Q: What does r²SCAN give for AlGa3Hf3 (space group Cmcm, no. 63)?
A: The maximum ρλ over the transport axes is 19.0 ×10⁻¹⁶ Ω m².

Task: estimate the r²SCAN result for Mo4Zn5 (space group I4/mmm).
Answer: maximum ρλ over the transport axes 30.7 ×10⁻¹⁶ Ω m²

Task: estimate the r²SCAN result for CuPdZrHf (space group Amm2, no. 38).
Answer: maximum ρλ over the transport axes 21.8 ×10⁻¹⁶ Ω m²

Task: estimate the r²SCAN result for Al8Y (space group I4/mmm, no. 139).
Answer: maximum ρλ over the transport axes 11.7 ×10⁻¹⁶ Ω m²

Task: estimate the r²SCAN result for SnAg2Mg3 (space group P4/mmm, no. 123).
Answer: maximum ρλ over the transport axes 13.7 ×10⁻¹⁶ Ω m²

Task: estimate the r²SCAN result for AgBa4P (space group P4/mmm, no. 123).
Answer: maximum ρλ over the transport axes 64.0 ×10⁻¹⁶ Ω m²

Q: What does r²SCAN give for Ni12FeAs3 (space group P4/mmm, no. 123)?
A: The maximum ρλ over the transport axes is 17.1 ×10⁻¹⁶ Ω m² and the transport spin polarisation is 76 %.

Q: What does r²SCAN give for NiTi2P (space group P21/m, no. 11)?
A: The maximum ρλ over the transport axes is 35.6 ×10⁻¹⁶ Ω m².